PBEsol, quasi-harmonic to first order, at constant pressure, with the electrons' part, if any gives Cd1 Ge2 Sm2 [P4/mbm] an isobaric heat capacity C_p at room temperature (PBEsol) of 124.5 J/(mol K).